{"compound": "NbZn2Tl", "space_group": "P4/mmm", "method": "r²SCAN", "a-axis lattice constant [Å]": 4.122, "c lattice constant [Å]": 4.037, "calculated density [g/cm³]": 10.36, "mean distance to the closest neighbouring atom [Å]": 2.885, "mean nearest-neighbour (NN) distance of niobium for a coordination number of 12 [Å]": 2.895}
{"compound": "BaMgAg2Al", "space_group": "I-4m2", "method": "r²SCAN", "a-axis lattice constant [Å]": 4.528, "c lattice constant [Å]": 12.19, "calculated density [g/cm³]": 5.373, "mean distance to the closest neighbouring atom [Å]": 2.901, "shortest Ag nearest-neighbour distance [Å]": 2.742, "longest Ag bond length in the first coordination shell [Å]": 3.003}